Rb₂SiF₆ (rubidium hexafluorosilicate) (Fm3̄m); DFT (r2SCAN); cell volume V: 592.9 Å³; number of formula units Z: 4
Al₃Pt₂ (P3̄m1); EAM (force field); cell volume V: 82.02 Å³; number of formula units Z: 1; volume per atom: 16.40 Å³
IrRh₅ (P4/mmm); rSCAN; cell volume V (Z = 1): 83.01 Å³; volume per atom: 13.84 Å³
Cs₂SnI₆ (cesium tin(IV) iodide) (Fm3̄m); DFT (r2SCAN); cell volume V (Z = 4): 1660 Å³
Al4NP2As (R3m); PET-MAD-S 1.6 (machine-learned potential); cell volume V (hexagonal axes): 440.6 Å³; number of atoms in the cell: 24
RuVO₄ (Cmmm); DFT (LDA); cell volume V: 115.4 Å³; number of atoms in the cell: 12; volume per atom: 9.620 Å³
Sc₂FeGd₂Cl₄ (Cc); DFT (r2SCAN); cell volume V: 878.0 Å³; number of formula units Z: 4
HgF₂ (mercuric fluoride) (Fm3̄m); DFT-PBE; cell volume V (Z = 4): 180.0 Å³
La₂NBrCl₂ (C2/c); DFT (r2SCAN); cell volume V: 623.3 Å³; number of atoms in the cell: 24; volume per atom: 25.97 Å³
Cd₃CoFe₂Rh₃Sc₃ (Imm2); PET-OMat-S (machine-learned potential); cell volume V (24 atoms): 395.1 Å³
AlB2-type magnesium diboride; RPBE; cell volume V (Z = 1): 29.52 Å³
half-Heusler MnPtSn (F-43m); DFT-PBE; cell volume V (12 atoms): 240.7 Å³
TiZrAs₂ (P6₃mc); DFT (r2SCAN); cell volume V: 151.0 Å³; number of atoms in the cell: 8; volume per atom: 18.88 Å³
Ca₂K₂Cl₅Br (Cmmm); rev-vdW-DF2; cell volume V: 630.9 Å³; number of formula units Z: 2; volume per atom: 31.54 Å³
ZrPbN₂ (R3̄m); DFT-PBEsol; cell volume V (hexagonal axes): 173.9 Å³; number of atoms in the cell: 12
In₂Zn₃Pt₂ (P6₃/mmc); DFT (r2SCAN); cell volume V (Z = 2): 253.5 Å³; volume per atom: 18.11 Å³
RbCuAsCl6 (C2); r²SCAN+U+rVV10; cell volume V (18 atoms): 511.2 Å³; volume per atom: 28.40 Å³
CdHg2Zn2Te5 (Cm); PET-OMat-S (machine-learned potential); cell volume V: 673.1 Å³; number of formula units Z: 2; volume per atom: 33.66 Å³
Ti₂LaKO₆ (Fm3̄m); DFT-PBE; cell volume V (40 atoms): 485.1 Å³
Cu2SiSeS2 (Imm2); r²SCAN+rVV10; cell volume V: 219.7 Å³; number of atoms in the cell: 12
RbSbO2 (C2/c); DFT-PBEsol; cell volume V (Z = 4): 332.0 Å³
USr₂LiO₄N (Cmme); r²SCAN+U; cell volume V (36 atoms): 546.8 Å³
Ge5SSe4 (R-3m); PET-OMat-S (machine-learned potential); cell volume V (hexagonal axes): 666.4 Å³; number of atoms in the cell: 30
C16H14N8S2 (P21/c); r²SCAN+rVV10; cell volume V: 821.6 Å³; number of formula units Z: 2
Au₂Ba₂Te₂Se (C2/m); PET-OMat-S (machine-learned potential); cell volume V: 507.9 Å³; number of atoms in the cell: 14
V₃NbSe₂S₆ (Pmm2); r²SCAN+rVV10; cell volume V (Z = 1): 228.7 Å³
Th₂SiGe (Pmc2₁); r²SCAN+rVV10; cell volume V (8 atoms): 199.0 Å³
Ti4Ru4C3N (I4mm); DFT (r2SCAN); cell volume V: 272.9 Å³; number of atoms in the cell: 24; volume per atom: 11.37 Å³
VO₂ (vanadium dioxide) (Pmma); r²SCAN+U; cell volume V: 118.3 Å³; number of atoms in the cell: 12
Y4BiTe3 (Cmmm); DFT (LDA); cell volume V (16 atoms): 447.1 Å³
Bi₃Cs₃Te₂SSe₃ (Cm); optB88-vdW; cell volume V: 883.4 Å³; number of atoms in the cell: 24; volume per atom: 36.81 Å³
Ni₆NbTa (Cmmm); DFT (LDA); cell volume V: 184.8 Å³; number of formula units Z: 2